First-principles data

With DFT-HSE06, we obtain for KTi3F9 (#5) a calculated energy gap for one spin direction of 9.04 eV.
With HLE17, we obtain for Ca4Mg2BiAsSb2 (#6) an electron band mass of 0.35 m₀.